{"compound": "Tl3SeAt", "space_group": "R-3m", "method": "r²SCAN+rVV10", "dNN(Tl–Se) [Å]": 2.92, "dNN(Tl–At) [Å]": 3.73}
{"compound": "monoclinic Na₂TlCeSe₄", "space_group": "P2/m", "method": "r²SCAN+rVV10", "dNN(Tl–Se) [Å]": 2.89, "dNN(Ce–Se) [Å]": 2.91, "dNN(Na–Se) [Å]": 2.98}
{"compound": "monoclinic K₂UHfN₄", "space_group": "P2/m", "method": "r²SCAN", "dNN(U–N) [Å]": 2.14, "dNN(Hf–N) [Å]": 2.20, "dNN(K–N) [Å]": 2.86}
{"compound": "monoclinic Hg₂PdF₈", "space_group": "C2/m", "method": "r²SCAN", "dNN(Pd–F) [Å]": 1.91, "dNN(Hg–F) [Å]": 2.23}
{"compound": "hexagonal Fe₂(HPO₃)₃", "space_group": "P6₃/m", "method": "r²SCAN+U", "dNN(H–P) [Å]": 1.40, "dNN(P–O) [Å]": 1.52, "dNN(Fe–O) [Å]": 1.93}
{"compound": "Mn3O5", "space_group": "P-1", "method": "r²SCAN+U", "dNN(Mn–O) [Å]": 1.86}
{"compound": "tetragonal ScHf₄Fe₅", "space_group": "P4/mmm", "method": "r²SCAN", "dNN(Hf–Fe) [Å]": 2.64, "dNN(Sc–Fe) [Å]": 2.74}
{"compound": "tetragonal Sc₂Rh₅ZnGe₂", "space_group": "P4/mbm", "method": "r²SCAN", "dNN(Rh–Ge) [Å]": 2.42, "dNN(Rh–Zn) [Å]": 2.66, "dNN(Sc–Ge) [Å]": 2.67}
{"compound": "trigonal Cs₃Na₂AgF₉", "space_group": "P-3m1", "method": "r²SCAN", "dNN(Ag–F) [Å]": 2.02, "dNN(Na–F) [Å]": 2.20, "dNN(Cs–F) [Å]": 2.98}
{"compound": "hexagonal Ti₂NbB₆", "space_group": "P6/mmm", "method": "r²SCAN", "smallest boron–boron separation d_min [Å]": 1.73, "dNN(Ti–B) [Å]": 2.39, "dNN(Nb–B) [Å]": 2.41}
{"compound": "Cd2SbAt", "space_group": "I-42d", "method": "r²SCAN+rVV10", "dNN(Cd–Sb) [Å]": 2.73, "dNN(Cd–At) [Å]": 3.14}
{"compound": "C8H8N6O3", "space_group": "P-1", "method": "r²SCAN+rVV10", "dNN(H–N) [Å]": 1.03, "dNN(C–H) [Å]": 1.08, "dNN(O–N) [Å]": 1.25, "dNN(C–N) [Å]": 1.31, "smallest carbon–carbon separation d_min [Å]": 1.33}
{"compound": "CrPt5", "space_group": "Cmmm", "method": "r²SCAN", "dNN(Cr–Pt) [Å]": 2.70, "smallest platinum–platinum separation d_min [Å]": 2.73}
{"compound": "MoSi2-type Au₂Al", "space_group": "I4/mmm", "method": "r²SCAN", "dNN(Au–Al) [Å]": 2.73}
{"compound": "orthorhombic Sc₅MgPd₆", "space_group": "Immm", "method": "r²SCAN", "dNN(Sc–Pd) [Å]": 2.81, "dNN(Mg–Pd) [Å]": 2.87}
{"compound": "monoclinic Nb₄MnRu₅", "space_group": "C2/m", "method": "r²SCAN", "dNN(Nb–Ru) [Å]": 2.58, "dNN(Mn–Ru) [Å]": 2.67, "dNN(Nb–Mn) [Å]": 2.67}
{"compound": "Ti2Ni2Sb", "space_group": "P4/mbm", "method": "r²SCAN", "smallest nickel–nickel separation d_min [Å]": 2.37, "dNN(Ti–Ni) [Å]": 2.59, "dNN(Ni–Sb) [Å]": 2.60}
{"compound": "monoclinic CaTi₂F₁₀", "space_group": "C2", "method": "r²SCAN", "dNN(Ti–F) [Å]": 1.77, "dNN(Ca–F) [Å]": 2.23}
{"compound": "monoclinic Y₄NSeS₂", "space_group": "P2/m", "method": "r²SCAN", "dNN(Y–N) [Å]": 2.47, "dNN(Y–S) [Å]": 2.67, "dNN(Y–Se) [Å]": 2.81}
{"compound": "orthorhombic Y₃Au₂Al₉", "space_group": "Immm", "method": "r²SCAN", "dNN(Au–Al) [Å]": 2.57, "smallest aluminum–aluminum separation d_min [Å]": 2.58, "dNN(Y–Al) [Å]": 3.10}
{"compound": "tetragonal Y₂MgZn₃Ga₄", "space_group": "P-4m2", "method": "r²SCAN", "dNN(Zn–Ga) [Å]": 2.38, "dNN(Mg–Ga) [Å]": 2.62, "dNN(Y–Zn) [Å]": 3.13}
{"compound": "monoclinic Pd₂Pt₃B₂", "space_group": "C2/m", "method": "r²SCAN", "dNN(Pt–B) [Å]": 2.12, "dNN(Pd–B) [Å]": 2.14}
{"compound": "Ta6Nb5Pt", "space_group": "Immm", "method": "r²SCAN", "dNN(Ta–Nb) [Å]": 2.80, "dNN(Ta–Pt) [Å]": 2.84}
{"compound": "orthorhombic ScCuSi₂", "space_group": "Cmcm", "method": "r²SCAN", "dNN(Cu–Si) [Å]": 2.23, "dNN(Sc–Si) [Å]": 2.88}